DFT (r2SCAN) predicts that MnFe5Rh6 [Cmmm] has a magnetization of 1.95 T and a spin polarisation P(EF) of -67 %.